Computed values

orthorhombic MnScInS₄ (space group Imma), T/K = 600 | DFT-r2SCAN | median mean free path of heat-carrying phonons 53 nm | median heat-carrier speed 2.8 km/s | median relaxation time τ of the heat carriers 15 ps